{"formula": "SnPuRbS₃", "sg": "P2₁/m, #11", "xc": "HSE06 hybrid DFT", "calculated band gap E_g [eV]": 1.68}
{"formula": "FeKTeO₆", "sg": "P312, #149", "xc": "HSE06 hybrid DFT", "calculated band gap E_g [eV]": 2.69}
{"formula": "Pt2CuAl", "sg": "Cmmm", "xc": "HSE06 hybrid DFT", "calculated band gap E_g [eV]": 0.00}
{"formula": "ZrMgLa₂O₆", "sg": "R-3, #148", "xc": "HSE06 hybrid DFT", "calculated band gap E_g [eV]": 6.05}
{"formula": "ordered Rb₀.₅K₀.₅LiSe", "sg": "P4mm, #99", "case": "+3% biaxial strain in (110), no Poisson relaxation", "xc": "PBEsol+D3(BJ)", "calculated band gap E_g [eV]": 2.45}
{"formula": "Sr₁₁C₂N₁₀", "sg": "P4₂/mnm, #136", "xc": "HSE06 hybrid DFT", "calculated band gap E_g [eV]": 1.35}
{"formula": "Al(OH)2Cl·2H2O", "sg": "C2/c", "xc": "HSE06 hybrid DFT", "calculated band gap E_g [eV]": 7.06}
{"formula": "Sn₂AgLaTe₄", "sg": "P2/m, #10", "xc": "r²SCAN+rVV10", "calculated band gap E_g [eV]": 0.46}
{"formula": "PtCsIO₆", "sg": "P312, #149", "xc": "HSE06 hybrid DFT", "calculated band gap E_g [eV]": 3.81}
{"formula": "zircon-type hafnium orthosilicate", "xc": "r2SCAN meta-GGA", "calculated band gap E_g [eV]": 6.00, "experimental value": "HfSiO4 (amorphous): band gap = 6.0 eV"}
{"formula": "C₂₂H₁₂Cl₂N₂O", "sg": "P-1, #2", "xc": "r²SCAN+rVV10", "calculated band gap E_g [eV]": 2.18}
{"formula": "AlBN₂", "sg": "Pmc2₁, #26", "xc": "WC", "calculated band gap E_g [eV]": 4.08}